First-principles data

Calculations on Ca2Cu3Sb (R-3m) with DFT-r2SCAN yield a unit cell volume (hexagonal axes) of 345.9 Å³, a number of atoms in the cell of 18 and a volume per atom of 19.21 Å³. Calculations on Co₂NiMgC (#123) with SevenNet-0 (machine-learned potential) yield a cell volume of 54.50 Å³, a number of atoms in the cell of 5 and a volume per atom of 10.90 Å³. With PET-OMat-S (machine-learned potential), we obtain for cubic ZnIn₂S₄ (#227) a volume of the unit cell of 1239 Å³ and a number of atoms in the cell of 56. Calculations on Mo₈Ir (#139) with DFT-PBEsol yield a cell volume (Z = 2) of 275.0 Å³. Calculations on 3C-AlN with SevenNet-l3i5+D3(BJ) (machine-learned potential) yield a cell volume of 83.59 Å³, a number of formula units Z of 4 and a volume per atom of 10.45 Å³. Calculations on LiCaMoO₄Cl (#11) with DFT-r2SCAN yield a conventional cell volume (Z = 2) of 289.4 Å³. With DFT-r2SCAN, we obtain for RbKGe₂I₆ (#146) a conventional cell volume (hexagonal axes) of 1327 Å³, a number of formula units Z of 3 and a volume per atom of 44.22 Å³. With PET-OMat-S (machine-learned potential), we obtain for A15 Nb₃Ir a volume of the conventional unit cell (8 atoms) of 138.7 Å³.